Calculated properties

compound & space group & method & remark & result \\
\hline
ordered Sr$_{0.5}$Ca$_{0.5}$YS$_{2}$ & P2/m, no. 10 & r2SCAN meta-GGA & - & energy above hull 35 meV/atom; cohesive energy 5.32 eV/atom; states at Fermi level 0.34 per eV per atom; unenhanced Sommerfeld coefficient 3.24 mJ/(mol K²); density 3.94 g/cm³ \\
CuSn with Sb on 2 of 10 Sn sites & - & r2SCAN meta-GGA & - & volume change on forming from the elements -5.80 %; heat of formation -0.0369 eV/atom; energy above competing phases 0.0046 eV/atom \\
Au1 In1 La1 Pd1 & R3m, no. 160 & r2SCAN meta-GGA & - & energy above hull 44 meV/atom; cohesive energy 4.25 eV/atom; states at Fermi level 0.61 per eV per atom; unenhanced Sommerfeld coefficient 5.76 mJ/(mol K²); density 9.98 g/cm³; formation energy with spin-orbit coupling -0.796 eV/atom \\
As1 Ge3 Pd4 Sr2 & P-4m2, no. 115 & r2SCAN meta-GGA & - & energy above hull 46 meV/atom; cohesive energy 4.19 eV/atom; states at Fermi level 0.44 per eV per atom; unenhanced Sommerfeld coefficient 10.4 mJ/(mol K²); density 7.45 g/cm³ \\
Co1 Hf1 Mg1 Pt1 & F-43m, no. 216 & r2SCAN meta-GGA & - & energy above hull 15 meV/atom; cohesive energy 5.30 eV/atom; states at Fermi level 0.31 per eV per atom; unenhanced Sommerfeld coefficient 2.88 mJ/(mol K²); density 11.88 g/cm³; formation energy with spin-orbit coupling -0.679 eV/atom \\
Sb1 Sc1 Y1 & P4/nmm, no. 129 & r2SCAN meta-GGA & - & energy above hull 0.0 meV/atom; cohesive energy 4.58 eV/atom; states at Fermi level 0.63 per eV per atom; unenhanced Sommerfeld coefficient 4.47 mJ/(mol K²); density 5.50 g/cm³; formation energy with spin-orbit coupling -1.011 eV/atom \\
H2 Ni2 Th1 & P6/mmm, no. 191 & r2SCAN meta-GGA & - & energy above hull 78 meV/atom; cohesive energy 4.37 eV/atom; states at Fermi level 0.47 per eV per atom; unenhanced Sommerfeld coefficient 5.50 mJ/(mol K²); density 10.33 g/cm³; formation energy with spin-orbit coupling -0.394 eV/atom \\
Co1 Ta2 & I4/mcm, no. 140 & PBEsol+DMFT & - & electronic heat capacity coefficient γ 5.736 mJ/(mol K²) \\
Si1 Ti1 Zn2 & P4/mmm, no. 123 & PBEsol+DMFT & - & electronic heat capacity coefficient γ 3.048 mJ/(mol K²) \\
K2 O2 Zn1 & Ibam, no. 72 & r2SCAN+rVV10, harmonic, at constant volume & - & harmonic heat capacity at 298 K by r2SCAN 110.5 J/(mol K) \\
Tb5SnTe5 & C2/m & r2SCAN+rVV10, harmonic & - & top of the phonon spectrum by r2SCAN 161 cm⁻¹; vibrational entropy at 298 K by r2SCAN 488 J/(mol K); most imaginary phonon (negative, or 0 if there is none) by r2SCAN 0 cm⁻¹; root-mean-square displacement of Te along one axis at 0 K by r2SCAN 0.0388 Å; mean frequency of Te's vibrations by r2SCAN 107 cm⁻¹; mean force constant of Te by r2SCAN 96 N/m \\
Cu1 P2 Sr2 & C2/m, no. 12 & r2SCAN meta-GGA & - & energy above hull 59 meV/atom; cohesive energy 3.87 eV/atom; states at Fermi level 0.03 per eV per atom; unenhanced Sommerfeld coefficient 0.30 mJ/(mol K²); density 4.35 g/cm³ \\
Cr1 Sc1 W1 & Imma, no. 74 & PBEsol+DMFT & - & electronic heat capacity coefficient γ 11.181 mJ/(mol K²) \\
amorphous Si65Al18B17 oxynitride with 64% N & - & r2SCAN+rVV10 & a learned potential made the glass & vibrational entropy at 300 K 1.29 k_B per atom; zero-point energy 112 meV/atom \\
P6 Pd6 Sr5 & Pmma, no. 51 & r2SCAN meta-GGA & - & energy above hull 0.0 meV/atom; cohesive energy 4.24 eV/atom; states at Fermi level 0.34 per eV per atom; unenhanced Sommerfeld coefficient 13.6 mJ/(mol K²); density 5.99 g/cm³ \\
ordered Zr$_{0.25}$Ti$_{0.75}$Sb$_{0.5}$As$_{0.5}$ & P3m1, no. 156 & r2SCAN meta-GGA & - & energy above hull 6 meV/atom; cohesive energy 4.74 eV/atom; states at Fermi level 0.38 per eV per atom; unenhanced Sommerfeld coefficient 1.82 mJ/(mol K²); density 6.54 g/cm³; formation energy with spin-orbit coupling -0.917 eV/atom \\